{"formula": "RbY₃(CN₂)₅", "sg": "C2/c", "xc": "r²SCAN", "volume of the unit cell (76 atoms) [Å³]": 1256, "volume per atom [Å³]": 16.53}
{"formula": "W₃Mo₃Pt₂", "sg": "P4̄m2", "xc": "r²SCAN+SOC", "volume of the unit cell [Å³]": 123.8, "number of formula units Z": 1}
{"formula": "AgSbOS", "sg": "P2₁", "xc": "r²SCAN", "unit cell volume (16 atoms) [Å³]": 345.6, "volume per atom [Å³]": 21.60}
{"formula": "Nb₂SiSSe", "sg": "P3m1", "xc": "rev-vdW-DF2", "unit cell volume (Z = 1) [Å³]": 98.02, "volume per atom [Å³]": 19.60}